Task: estimate the r²SCAN result for As3Fe2Pt2SbZr4 [C2] (biaxially strained by -4.5% in the (100) plane).
Answer: longest center-to-vertex distance in the As coordination polyhedron 3.133 Å and lattice strain Δd/d0 of the (100) planes 4.457 %

Q: What does r²SCAN give for marcasite-type As2Ru (uniaxially strained by +1% along [001])?
A: The longest center-to-vertex distance in the As coordination polyhedron is 2.486 Å and the average transverse strain is -0.173 %.